r²SCAN run on Mg2Ni3Ga4 (space group Fmmm) finished: volume of the unit cell = 528.1 Å³, number of atoms in the cell = 36